| Crystal | Space group | Functional | Absorption of a small sphere in water (400 to 700 nm) [μm²/μm³] | Absorption of a small sphere in water (700 to 1350 nm) [μm²/μm³] |
|---|---|---|---|---|
| ZrSbSe | #71 | r²SCAN | 11 | 4.5 |